First-principles data

Q: What does HSE06 give for In2CdGeSb3As (space group Cm, monoclinic)?
A: The alloy formation enthalpy from the I-42m parent compounds CdIn2GeAs4 and CdIn2GeSb4 is 11.57 meV per atom.